DFT results

Crystal, Space group, Theory, Volume of the conventional unit cell [Å³], Number of formula units Z
Ni3 Pd1 Si8, P4/mmm, MACE-MPA-0 (machine-learned potential), 170.4, 1
Mn1 Ni2, Immm, r2SCAN, 68.16, 2